Calculated properties

At the r2SCAN meta-GGA level, AuIrMg4La2 (Amm2) shows a formation energy of -0.53 eV/atom. According to DFT (PBEsol), Al3Ni3PtCo (P4mm) has a formation energy of -0.53 eV/atom. According to r2SCAN+D3(BJ)-ATM, Al4SbAs3 (P21) has a formation energy of -0.34 eV/atom. At the r2SCAN meta-GGA level, Cu2KH3Se2O10 (C2/m) shows a formation energy of -0.98 eV/atom. At the r2SCAN meta-GGA level, RuVP (Pnma) shows a formation energy of -0.80 eV/atom. According to RPA@r2SCAN, Ti2PbSnO6 (I4mm) has a formation energy of -2.45 eV/atom. At the r2SCAN meta-GGA level, SnYbEu (P63/mmc) shows a formation energy of -0.74 eV/atom. At the r2SCAN+rVV10 level, Sr4Se3S (R-3m) shows a formation energy of -2.41 eV/atom. At the r2SCAN+rVV10 level, BiBa7Se5 (Cmcm) shows a formation energy of -2.05 eV/atom. According to r2SCAN+U, PdCuO3 (P-1) has a formation energy of -0.63 eV/atom. According to r2SCAN meta-GGA, AgPd2Mg (P4/mmm) has a formation energy of -0.44 eV/atom. According to r2SCAN meta-GGA, Li3Ag4AuSi4P8 (P2) has a formation energy of -0.30 eV/atom. According to r2SCAN+D3(BJ)-ATM, Sn2SSe3 (Cm) (Cm ordering, 46% unlike pairs) has a formation energy of -0.36 eV/atom. At the r2SCAN meta-GGA level, Ag2Pt3Ba (P6/mmm) shows a formation energy of -0.47 eV/atom. According to r2SCAN meta-GGA, ZnNi2Zr2 (P4/mbm) has a formation energy of -0.44 eV/atom. At the HSE06 hybrid DFT level, ZnPtHf (P-62m) shows a formation energy of -0.91 eV/atom. According to revPBE, NbAu2 (P6/mmm) has a formation energy of -0.14 eV/atom. According to r2SCAN+rVV10, FeLuRbS3 (P21/m) has a formation energy of -1.59 eV/atom. At the DFT (PBEsol) level, ZnFe6Si (P4/mmm) shows a formation energy of -0.15 eV/atom. At the r2SCAN+rVV10 level, Y2BaO2 (I4/mmm) shows a formation energy of -2.53 eV/atom. According to OFR2, Al4GaSb2As3 (R3m) (remark: doubtful: it includes the strain energy of another functional's geometry) has a formation energy of -0.35 eV/atom. At the r2SCAN meta-GGA level, CuAl4 (P4/nmm) shows a formation energy of -0.11 eV/atom. According to r2SCAN meta-GGA, AuCo6La12 (Im-3) has a formation energy of -0.07 eV/atom. At the r2SCAN meta-GGA level, FeLaSi2 (Cmcm) shows a formation energy of -0.58 eV/atom. At the PET-OMat-S (machine-learned potential) level, IrNaSe2 (P-3m1) shows a formation energy of -0.61 eV/atom. According to r2SCAN meta-GGA, GaVO4 (C2/m) has a formation energy of -2.31 eV/atom. At the rVV10 level, Ti2Se3Te (P-6m2) shows a formation energy of -0.83 eV/atom. At the WC level, Ba4As2O (I4mm) (remark: doubtful: it includes the strain energy of another functional's geometry) shows a formation energy of -1.53 eV/atom. At the PET-OMat-S (machine-learned potential) level, LaCu2Ga (R-3m) shows a formation energy of -0.35 eV/atom. According to HSE06+D3(BJ), SrKTlO2 (C2/m) has a formation energy of -1.79 eV/atom. According to r2SCAN meta-GGA, Ga7Ir3 (Im-3m) has a formation energy of -0.39 eV/atom. According to HSE06 hybrid DFT, Co6Sn5Al (Cmmm) (remark: doubtful: it includes the strain energy of another functional's geometry) has a formation energy of 0.09 eV/atom.